Calculated properties

We ran LDA on a Bi-on-Rh substitution in rhombohedral CuRhF6 (R-3, no. 148) (sublattice concentration 1/4) and found that its net spin magnetic moment per cell is 7.95 Bohr magnetons and its maximum site-projected spin moment is 0.799 Bohr magnetons.
We ran r²SCAN on Y substituting for Nb in palmierite-type Ba3Nb2O8 (R-3m) (1 in 4) and found that its net spin magnetic moment per cell is 2 Bohr magnetons and its maximum site-projected spin moment is 0.494 Bohr magnetons.
When a neutral Cd-on-Te antisite in tetragonal Cd7Se5Te2 (I-4m2, no. 119) (supercell of 28 atoms) is calculated with HISS (remark: doubtful), the net spin magnetic moment per cell is 0.000 Bohr magnetons.
We ran r²SCAN on Gd substituting for Ti in ramsdellite TiO2 (Pnma) (1 in 8) and found that its net spin magnetic moment per cell is 6 Bohr magnetons and its maximum site-projected spin moment is 6.747 Bohr magnetons.
When a Mo-on-W substitution in double perovskite Ca2MnWO6 (sublattice concentration 1/4) is calculated with r²SCAN (remark: not the ground state), the net spin magnetic moment per cell is 20 Bohr magnetons and the maximum site-projected spin moment is 4.255 Bohr magnetons.
When the neutral Ag vacancy in a sheet of AgCoCl3 (supercell of 20 atoms) is calculated with vdW-DF2 (remark: not the ground state), the net spin magnetic moment per cell is 13 Bohr magnetons and the maximum site-projected spin moment is 2.485 Bohr magnetons.
When a Se-on-P substitution in wurtzite-derived Zn2PN3 (sublattice concentration 1/6) is calculated with PBEsol, the net spin magnetic moment per cell is 1 Bohr magnetons and the maximum site-projected spin moment is 0.319 Bohr magnetons.
When Si substituting for O in delafossite YCuO2 (R-3m) (3.12% Si) is calculated with r2SCAN+rVV10, the net spin magnetic moment per cell is 2 Bohr magnetons and the maximum site-projected spin moment is 0.339 Bohr magnetons.
When a Cd-on-Sn substitution in orthorhombic distrontium stannate (Cmce, no. 64) (sublattice concentration 1/4) is calculated with r2SCAN+rVV10, the net spin magnetic moment per cell is 2 Bohr magnetons and the maximum site-projected spin moment is 0.314 Bohr magnetons.
When a neutral Sb vacancy in GaBPSb (P3m1) (36-atom cell) is calculated with LDA (remark: doubtful: the moment doesn't fit the electron count, so bands are partly filled on this k-mesh), the net spin magnetic moment per cell is 0.501 Bohr magnetons and the maximum site-projected spin moment is 0.022 Bohr magnetons.
We ran LDA on a Re-on-Li substitution in alpha-dilithium oxide (Re doping level: 2.5%) and found that its net spin magnetic moment per cell is 2.001 Bohr magnetons and its maximum site-projected spin moment is 1.382 Bohr magnetons.
When a Ta-on-Zn substitution in orthorhombic zinc silicon nitride (Pna21, no. 33) (sublattice concentration 1/8) is calculated with r2SCAN+D3(BJ) (remark: doubtful), the net spin magnetic moment per cell is 3 Bohr magnetons and the maximum site-projected spin moment is 1.114 Bohr magnetons.